compound; space group; theory; result
Cd2Hg2ZnSe3S2; Cm; r2SCAN meta-GGA; "cell volume V 527.4 Å³; number of formula units Z 2"
aluminum tantalum vanadium oxide (Al₂TaV₃O₁₃); #12; r2SCAN meta-GGA; "cell volume V 872.5 Å³; number of atoms in the cell 76; volume per atom 11.48 Å³"
Si; C2/m; r2SCAN meta-GGA; volume of the unit cell (16 atoms) 335.2 Å³
Ba-In-Al compound BaIn₂Al₂; #44; PET-OMAD-S (machine-learned potential); "volume of the unit cell (Z = 2) 258.9 Å³; volume per atom 25.89 Å³"
In₂Ba₃O₃S₃; #44; DFT (PBEsol); "unit-cell volume (Z = 2) 504.9 Å³; volume per atom 22.95 Å³"
Mn2PAs; Pmc21; SevenNet-0 (machine-learned potential); "cell volume 104.2 Å³; number of formula units Z 2; volume per atom 13.02 Å³"
AuHgSeF; #11; r2SCAN meta-GGA; "volume of the conventional unit cell (Z = 2) 183.3 Å³; volume per atom 22.91 Å³"
Zr2PbSiO8; I-4m2; revPBE; unit cell volume (24 atoms) 314.4 Å³
strontium vanadium oxide (Sr₄V₃O₁₀); #71; r2SCAN+U; "volume of the conventional unit cell 414.5 Å³; number of formula units Z 2"
O3-NaCoO2; R-3m; LAK; unit cell volume (hexagonal axes, Z = 3) 114.5 Å³
niobium platinum molybdenum selenide (NbPtMo₂Se₈); #25; rVV10; cell volume (12 atoms) 263.4 Å³
InBAl3N5; R3m; DFT (PBEsol); "volume of the conventional unit cell (hexagonal axes) 314.7 Å³; number of formula units Z 3"